First-principles data

With r2SCAN+U, we obtain for perovskite potassium trifluorocobaltate(II) [Pm-3m] a net magnetisation of 0.00 μB per formula unit.

Calculations on Ga1 Ge2 K1 S6 [P1] with r2SCAN+rVV10 yield a net magnetisation of 0.00 μB per formula unit.